Simulation summary

r²SCAN with spin–orbit coupling predicts that electrons in RbNaLi6Si2O8 in C2/m has a S at carrier concentration 1e+18 cm⁻³ and T = 900 K of -557 μV/K, a S at carrier concentration 1e+19 cm⁻³ and T = 900 K of -360 μV/K and a S at carrier concentration 1e+20 cm⁻³ and T = 900 K of -175 μV/K. r²SCAN with spin–orbit coupling predicts that electrons in wurtzite BeO in P63mc has a S at carrier concentration 1e+18 cm⁻³ and T = 900 K of -570 μV/K, a S at carrier concentration 1e+19 cm⁻³ and T = 900 K of -373 μV/K and a S at carrier concentration 1e+20 cm⁻³ and T = 900 K of -186 μV/K. HSE06 with spin–orbit coupling gives n-type carriers in monoclinic Ba₅Bi₂O₁₀ in #9 a S at carrier concentration 1e+18 cm⁻³ and T = 900 K of -572 μV/K, a S at carrier concentration 1e+19 cm⁻³ and T = 900 K of -375 μV/K, a S at carrier concentration 1e+20 cm⁻³ and T = 900 K of -186 μV/K and a S at carrier concentration 1e+21 cm⁻³ and T = 900 K of -33 μV/K. HSE06 with spin–orbit coupling predicts that n-type carriers in orthorhombic AgInSeS in #24 has a S at carrier concentration 1e+18 cm⁻³ and T = 900 K of -388 μV/K, a S at carrier concentration 1e+19 cm⁻³ and T = 900 K of -201 μV/K and a S at carrier concentration 1e+20 cm⁻³ and T = 900 K of -72 μV/K. r²SCAN with spin–orbit coupling predicts that p-type transport in triclinic Ge₇Si₉ in #1 (remark: The undoped crystal's own electrons and holes change the coefficient by 10 μV/K or more up to 10¹⁹ per cm³ at 900 K, and the second set's often at heavier doping and lower temperature too. Those values hang on the gap, and on giving electrons and holes the same relaxation time. r2SCAN usually makes a gap too narrow. HSE06 gives these bands a gap of 1.00 eV) has a S at carrier concentration 1e+18 cm⁻³ and T = 900 K of 194 μV/K, a S at carrier concentration 1e+19 cm⁻³ and T = 900 K of 406 μV/K, a S at carrier concentration 1e+20 cm⁻³ and T = 900 K of 240 μV/K and a S at carrier concentration 1e+21 cm⁻³ and T = 900 K of 80 μV/K. r²SCAN with spin–orbit coupling predicts that holes in CaSn(PO4)2 in C2/m has a S at carrier concentration 1e+18 cm⁻³ and T = 900 K of 780 μV/K, a S at carrier concentration 1e+19 cm⁻³ and T = 900 K of 581 μV/K, a S at carrier concentration 1e+20 cm⁻³ and T = 900 K of 383 μV/K and a S at carrier concentration 1e+21 cm⁻³ and T = 900 K of 184 μV/K. r²SCAN with spin–orbit coupling predicts that n-type carriers in rhombohedral MgHgSeS in #160 (remark: The undoped crystal's own electrons and holes change the coefficient by 10 μV/K or more up to 10¹⁸ per cm³ at 900 K, and the second set's often at heavier doping and lower temperature too. Those values hang on the gap, and on giving electrons and holes the same relaxation time. r2SCAN usually makes a gap too narrow. HSE06 gives these bands a gap of 1.12 eV) has a S at carrier concentration 1e+18 cm⁻³ and T = 900 K of -343 μV/K, a S at carrier concentration 1e+19 cm⁻³ and T = 900 K of -186 μV/K and a S at carrier concentration 1e+20 cm⁻³ and T = 900 K of -68 μV/K. HSE06 with spin–orbit coupling predicts that n-type carriers in beta-PbO₂ in #136 has a S at carrier concentration 1e+18 cm⁻³ and T = 900 K of -32 μV/K, a S at carrier concentration 1e+19 cm⁻³ and T = 900 K of -43 μV/K and a S at carrier concentration 1e+20 cm⁻³ and T = 900 K of -61 μV/K.